We ran r2SCAN+rVV10 on orthorhombic Ag1 Gd2 K1 Se4 in No. 63 and found that its cell volume V (32 atoms) is 858.6 Å³.
We ran r2SCAN+U on monoclinic O12 Ti7 Y1 in No. 15 and found that its cell volume V (Z = 4) is 919.2 Å³.
When CdBeSeS in Cc is calculated with r2SCAN+rVV10, the cell volume V is 325.0 Å³ and the number of atoms in the cell is 16.
We ran AM05 on paraelectric lithium niobate in No. 167 and found that its cell volume V (hexagonal axes, 30 atoms) is 318.8 Å³.
When GeSiO4 in P-421m is calculated with PBEsol, the cell volume V is 103.4 Å³ and the number of formula units Z is 2.
When monoclinic Al1 Ga1 In2 Te4 in No. 5 is calculated with PET-OMat-S (machine-learned potential), the cell volume V is 558.8 Å³, the number of atoms in the cell is 16 and the volume per atom is 34.92 Å³.
We ran r2SCAN on hexagonal Ir1 Li2 Pd1 in No. 187 and found that its cell volume V (Z = 1) is 53.44 Å³.
When cubic Al1 Ir2 Zn1 in No. 225 is calculated with r2SCAN, the cell volume V is 215.0 Å³ and the number of atoms in the cell is 16.
We ran r2SCAN+SOC on tetragonal C3 Ta2 V1 in No. 129 and found that its cell volume V is 126.1 Å³ and its number of atoms in the cell is 12.
We ran rVV10 on V2Te in P4/nmm and found that its cell volume V (Z = 2) is 112.9 Å³ and its volume per atom is 18.81 Å³.
When rhombohedral Cd3 Te4 Zn1 in No. 160 is calculated with r2SCAN, the cell volume V (hexagonal axes, 24 atoms) is 805.3 Å³ and the volume per atom is 33.55 Å³.
We ran r2SCAN on monoclinic Ba8 Ca3 in No. 12 and found that its cell volume V (Z = 2) is 1306 Å³ and its volume per atom is 59.38 Å³.
When rhombohedral In1 La1 Se2 in No. 166 is calculated with PBEsol, the cell volume V (hexagonal axes, Z = 3) is 363.4 Å³.
We ran PBEsol on Pb2STe in R-3m and found that its cell volume V (hexagonal axes) is 351.6 Å³ and its number of formula units Z is 3.
We ran r2SCAN on tetragonal Co4 Ga1 Ge1 Nb2 in No. 123 and found that its cell volume V is 104.4 Å³ and its number of formula units Z is 1.
We ran r2SCAN on rhombohedral Co4 Ga1 Mn2 in No. 166 and found that its cell volume V (hexagonal axes) is 246.8 Å³ and its number of formula units Z is 3.
We ran HSE06+D3 on triclinic C₄H₂N₂ in No. 2 and found that its cell volume V is 98.80 Å³, its number of formula units Z is 1 and its volume per atom is 12.35 Å³.
We ran PET-MAD-S 1.6 (machine-learned potential) on orthorhombic Hf1 Si4 Ta2 Zr1 in No. 47 and found that its cell volume V is 134.3 Å³, its number of atoms in the cell is 8 and its volume per atom is 16.79 Å³.
When orthorhombic lead metaniobate in No. 60 is calculated with r2SCAN, the cell volume V is 493.6 Å³ and the number of atoms in the cell is 36.
We ran HSE06 on Ag2Sb in Fm-3m and found that its cell volume V (Z = 4) is 281.1 Å³.
When tetragonal La2 Sc1 Zn3 in No. 123 is calculated with N12, the cell volume V (Z = 1) is 138.5 Å³ and the volume per atom is 23.08 Å³.
When SiGe7 in P-43m is calculated with PBEsol, the cell volume V is 180.6 Å³ and the number of formula units Z is 1.
We ran SevenNet-l3i5 (machine-learned potential) on orthorhombic Al3 Ga1 Se1 Te3 in No. 71 and found that its cell volume V (16 atoms) is 385.0 Å³.
When AuCu3-type YbIn₃ is calculated with r2SCAN, the cell volume V is 97.68 Å³ and the number of atoms in the cell is 4.